Simulation summary

compound, symmetry, functional, remark, result
RbTiCdAs₂, "Cccm, #66", DFT-r2SCAN, -, unit cell volume (Z = 4) 557.0 Å³
Sc5SbTe4, I4/m, r²SCAN+rVV10, -, unit cell volume 505.0 Å³; number of atoms in the cell 20
HfZnP, "P2₁/m, #11", r²SCAN+rVV10, -, unit cell volume 1314 Å³; number of formula units Z 26; volume per atom 16.84 Å³
Rh₂AgGe, "P4/mmm, #123", r²SCAN+rVV10, -, unit cell volume (Z = 1) 57.72 Å³
half-Heusler LiInSn, F-43m, DFT-r2SCAN, -, unit cell volume (Z = 4) 304.4 Å³
HfC, P63/mmc, PET-OMAD-S (machine-learned potential), -, unit cell volume 58.60 Å³; number of formula units Z 2
Na₃NbS₂Se₂, "Fmm2, #42", OFR2, -, unit cell volume 748.7 Å³; number of atoms in the cell 32
InTaF6, Fm-3m, r²SCAN+rVV10, -, unit cell volume (32 atoms) 804.8 Å³; volume per atom 25.15 Å³
Sr₂Ca₂Mg₂AsP₃, "Cm, #8", DFT-HSE06, -, unit cell volume 505.2 Å³; number of formula units Z 2; volume per atom 25.26 Å³
Cs₂UI₆, "Fm-3m, #225", DFT-r2SCAN, -, unit cell volume 1740 Å³; number of formula units Z 4
ZnNi₂ZrO₅, "Cmcm, #63", r²SCAN+U, -, unit cell volume (Z = 4) 360.0 Å³
Ga₄B₂As₃Sb₃, "P3m1, #156", B1WC, -, unit cell volume 264.8 Å³; number of atoms in the cell 12; volume per atom 22.07 Å³
TaNbRu, "Fmmm, #69", DFT-r2SCAN, -, unit cell volume 412.7 Å³; number of atoms in the cell 24; volume per atom 17.20 Å³
LaMg₂, "P-62m, #189", r²SCAN+rVV10, -, unit cell volume 261.6 Å³; number of atoms in the cell 9
ordered Sn₀.₂₅Si₀.₇₅, "P-4m2, #115", PET-MAD-S 1.6 (machine-learned potential), -, unit cell volume 93.94 Å³; number of atoms in the cell 4
CuInS₂ (copper indium disulfide), "P6₃/mmc, #194", SevenNet-0 (machine-learned potential), -, unit cell volume 187.2 Å³; number of formula units Z 2
AuCO₃, "R-3c, #167", SevenNet-l3i5 (machine-learned potential), -, unit cell volume (hexagonal axes) 382.0 Å³; number of formula units Z 6
Pt₃Al, "P4/mbm, #127", DFT-r2SCAN, -, unit cell volume 235.8 Å³; number of formula units Z 4
CuAgS4O10, P-1, r²SCAN+D3(BJ), doubtful: it relaxed to a cell whose proportions differ from the given one's by over 8%, unit cell volume 239.6 Å³; number of atoms in the cell 16
YTi₂Al₄, "I4/mmm, #139", MACE-MPA-0 (machine-learned potential), -, unit cell volume 255.4 Å³; number of atoms in the cell 14; volume per atom 18.24 Å³
C₂H₆TeSBr₄, "P-1, #2", r²SCAN+rVV10, -, unit cell volume 512.7 Å³; number of atoms in the cell 28
In2PSb, Pmn21, PET-OMat-S+D3(BJ) (machine-learned potential), -, unit cell volume 239.4 Å³; number of formula units Z 2
W₂RuC, "P-3m1, #164", DFT-r2SCAN, -, unit cell volume 101.9 Å³; number of formula units Z 2
Ba₂GaZrSe₅, "Cmc2₁, #36", r²SCAN+rVV10, -, unit cell volume (36 atoms) 1008 Å³